According to r²SCAN+rVV10, orthorhombic NaLiCaBr4 (sodium lithium calcium bromide) in Imma, no. 74 has a formation energy relative to the convex hull of 12 meV atom⁻¹, an E_coh per atom of 3.54 eV atom⁻¹ and a mass density of 3.25 g/cc. At the r²SCAN+rVV10 level, triclinic AgBr2GaI2 in P1, no. 1 shows a formation energy relative to the convex hull of 4 meV atom⁻¹, an E_coh per atom of 2.63 eV atom⁻¹, a mass density of 4.69 g/cc and a ΔH_f (incl. SOC) of -0.612 eV atom⁻¹. At the r²SCAN+rVV10 level, triclinic C22H16N2O14 in P-1, no. 2 shows a formation energy relative to the convex hull of 237 meV atom⁻¹, an E_coh per atom of 5.24 eV atom⁻¹ and a mass density of 1.75 g/cc. According to r²SCAN, monoclinic AgInF4 (silver indium fluoride) in C2/c, no. 15 has a formation energy relative to the convex hull of 45 meV atom⁻¹, an E_coh per atom of 3.69 eV atom⁻¹ and a mass density of 5.72 g/cc. At the r²SCAN+rVV10 level, rhombohedral CsK2LaCl6 (cesium potassium lanthanum chloride) in R3, no. 146 shows a formation energy relative to the convex hull of 72 meV atom⁻¹, an E_coh per atom of 3.96 eV atom⁻¹ and a mass density of 2.58 g/cc. At the r²SCAN level, tetragonal InAlMoO6 (indium aluminum molybdenum oxide) in P42nm, no. 102 shows a formation energy relative to the convex hull of 84 meV atom⁻¹, an E_coh per atom of 5.48 eV atom⁻¹ and a mass density of 5.67 g/cc. According to r²SCAN, CsC2N7O6 in P-1 has a formation energy relative to the convex hull of 728 meV atom⁻¹, an E_coh per atom of 4.24 eV atom⁻¹ and a mass density of 2.46 g/cc. According to r²SCAN+U, rhombohedral AgMn2PaO6 (silver manganese protactinium oxide) in R3, no. 146 has a formation energy relative to the convex hull of 151 meV atom⁻¹, a mass density of 7.41 g/cc and a ΔH_f (incl. SOC) of -2.309 eV atom⁻¹.